First-principles data

According to r2SCAN+rVV10, YPbSbI2 [P3m1, No. 156] has a splitting of the top two valence bands of 0.22 eV.
According to r2SCAN+rVV10, CH4N3Rb [Pnma, No. 62] has a splitting of the top two valence bands of 0.17 eV.
At the r2SCAN+rVV10 level, C18H16N14O2Zn [P-1, No. 2] shows a splitting of the top two valence bands of 0.11 eV.
At the DFT-r2SCAN level, Cu2BiYO2S2 [P4mm, No. 99] shows a splitting of the top two valence bands of 0.00 eV.